Computed values

[r2SCAN meta-GGA] Th3Ge2Se2 (No. 199): volume of the unit cell (Z = 4) = 714.8 Å³
[HSE06 hybrid DFT] TiW3C2N2 (No. 156): volume of the conventional unit cell (8 atoms) = 80.84 Å³, volume per atom = 10.11 Å³
[DFT (PBE)] L12 TiPd3 (Pm-3m): unit cell volume (Z = 1) = 60.38 Å³, volume per atom = 15.09 Å³
[r2SCAN meta-GGA] Ba2O(O2) (No. 123): unit cell volume (Z = 1) = 95.95 Å³